We ran r2SCAN+rVV10 on hexagonal LaO (#176) and found that its electrons per atom (filled shells, La 5d) is 1.5, its band centre from the Fermi level (filled shells, La 5d) is -3.39 eV, its electrons per atom (filled shells, La 4f) is 0.2, its band centre from the Fermi level (filled shells, La 4f) is -3.86 eV, its electrons per atom (filled shells, O 2p) is 4.7 and its band centre from the Fermi level (filled shells, O 2p) is -5.03 eV. We ran r2SCAN+rVV10 on amorphous Si₀.₉₂₉N₀.₀₇₁:H (16 at.% H, 2.285 g/cc) (remark: a learned potential made the glass; this method failed its lab check; its conductivities tend to be low) and found that its Allen-Feldman thermal conductivity (600 K) is 0.715 W/(m K). We ran r2SCAN on HfPt8Cu2 (C2/m) and found that its electrons per atom (filled shells, Hf 5d) is 2.9, its band centre from the Fermi level (filled shells, Hf 5d) is -3.94 eV, its electrons per atom (filled shells, Pt 5d) is 9.0, its band centre from the Fermi level (filled shells, Pt 5d) is -3.42 eV, its electrons per atom (filled shells, Cu 3d) is 9.7 and its band centre from the Fermi level (filled shells, Cu 3d) is -2.40 eV. We ran r2SCAN+rVV10 shifted to the HSE06 gap on triclinic SeF (#1) and found that its refractive index at long wavelengths is 2.40, its electronic permittivity is 5.74, its refractive index at 589 nm is 2.75, its birefringence at long wavelengths is 0.689, its birefringence at 589 nm is 1.206 and its onset of direct absorption at 1 per μm is 2.34 eV. When monoclinic C₂₀H₁₄N₂S₆ (#14) (under an applied pressure of 3 GPa) is calculated with HSE06+D3(BJ) (remark: without LO-TO splitting), the highest zone-center phonon is 3243 cm⁻¹. We ran PET-OMAD-S (machine-learned potential) on hexagonal ZrZnIn (#194) (remark: doubtful: the cell is unstable against strain in DFT) and found that its elastic constant C44 is 23.46 GPa and its Poisson's ratio (Hill average) is 0.433. When electrons in Ca2GeO4 (Pnma) is calculated with HSE06 + SOC, the Seebeck coefficient at 900 K (doping 1e+18 per cm³) is -538 μV/K, the Seebeck coefficient at 900 K (doping 1e+19 per cm³) is -341 μV/K and the Seebeck coefficient at 900 K (doping 1e+20 per cm³) is -159 μV/K. When tetragonal ScMgPt₆ (#123) is calculated with r2SCAN, the reflectance (450 nm) is 71 %, the reflectance (550 nm) is 57 %, the reflectance (633 nm) is 52 % and the reflectance (650 nm) is 53 %. When tetragonal SrRu₂Ge₂ (#139) is calculated with r2SCAN, the density is 7.50 g/cm³, the energy above competing phases is -101 meV/atom, the cohesive energy is 4.98 eV/atom and the states at Fermi level is 0.36 per eV per atom. We ran r2SCAN on tetragonal Ca₂NiAgN (#123) and found that its shear modulus is 41.6 GPa, its Young's modulus is 106 GPa, its Poisson ratio is 0.27, its density is 4.77 g/cm³, its hydrostatic bulk modulus is 73.6 GPa and its universal anisotropy index is 0.94. We ran r2SCAN on Fr4Ag3F10 (I4/mmm) and found that its magnetisation is 0.053 T and its spin polarisation at Fermi level is -7 %. We ran r2SCAN on hexagonal Y₅Ru₁₉P₁₂ (#189) and found that its formation energy is -0.94 eV per atom. When trigonal K₃PaNp₂O₉ (#164) is calculated with r2SCAN, the electron density of states mass is 15 m_e, the effective density of conduction states at 300 K is 1.5e+21 per cm³, the distance to the next conduction band of its spin is 0.00 eV, the hole mass is 7.4 m_e, the hole density of states mass is 6.6 m_e and the effective density of valence states at 300 K is 4.3e+20 per cm³. We ran r2SCAN+U on monoclinic ZnFeSi₂O₆ (#15) (300 K) and found that its median speed (heat carriers along the best direction) is 2.7 km/s and its median lifetime (heat carriers along the best direction) is 7.6 ps. We ran PBEsol on rhombohedral BaMgPd₂ (#166) and found that its lowest optical phonon at the zone centre (negative if imaginary) is 59.99 cm⁻¹. When electron carriers in monoclinic ordered AgAlSe₁.₅S₀.₅ (#5) is calculated with r2SCAN + SOC, the highest power factor over relaxation time (300 K) is 1.7 ×10¹⁰ W/(m K² s), the highest power factor over relaxation time (600 K) is 4.8 ×10¹⁰ W/(m K² s) and the highest power factor over relaxation time (900 K) is 8.6 ×10¹⁰ W/(m K² s). We ran HSE06 + SOC on electron carriers in α-BaAl₂Ge₂ and found that its Seebeck coefficient at 900 K (doping 1e+18 per cm³) is -30 μV/K, its Seebeck coefficient at 900 K (doping 1e+19 per cm³) is -34 μV/K, its Seebeck coefficient at 900 K (doping 1e+20 per cm³) is -67 μV/K and its Seebeck coefficient at 900 K (doping 1e+21 per cm³) is -49 μV/K. We ran r2SCAN+SOC on tetragonal WSi₈ (#139) and found that its computed band gap is 0.00 eV. When orthorhombic GeNbS₃ (#62) is calculated with r2SCAN+rVV10, the wavelength (dip in reflectance) is 420 nm and the reflectance (dip in reflectance) is 19 %. We ran r2SCAN on orthorhombic Li₂CeSe₂S (#65) and found that its hole mass (along a) is 0.47 m_e, its hole mass (along b) is 0.80 m_e and its hole mass (along c) is 2.7 m_e. We ran r2SCAN on rhombohedral Ba₂SrReO₆ (#148) and found that its computed band gap is 0.15 eV. We ran r2SCAN+rVV10 on tetragonal BiOCl(001) covered by fcc Cu(100) (remark: this method failed a lab check: work of separation) and found that its work of separation is 0.489 J/m². We ran r2SCAN shifted to the HSE06 gap on Rb2Co2PtS4 (Fmmm) and found that its refractive index at long wavelengths is 2.42, its electronic permittivity is 5.88, its refractive index at 589 nm is 2.73, its birefringence at long wavelengths is 0.265, its birefringence at 589 nm is 0.322 and its onset of direct absorption at 1 per μm is 2.26 eV. We ran r2SCAN+rVV10 on hexagonal GdUH₂I₄ (#187) (300 K) and found that its lattice thermal conductivity is 5.5 W/(m K), its isotopically pure lattice thermal conductivity is 5.6 W/(m K), its lattice thermal conductivity in 100 nm grains is 3.6 W/(m K), its lattice thermal diffusivity is 4.6 mm²/s, its isochoric heat capacity is 1.20 MJ/(m³ K) and its heat capacity weighted anharmonic linewidth percent of frequency is 1.3.